DFT results

Crystal & Symmetry & Method & Result \\
\hline
La3RuPt & P21/c & r²SCAN & volume of the unit cell (Z = 4) 565.2 Å³ \\
MoTi & Pm-3m & MACE-MPA-0 (machine-learned potential) & volume of the unit cell 31.74 Å³; number of atoms in the cell 2 \\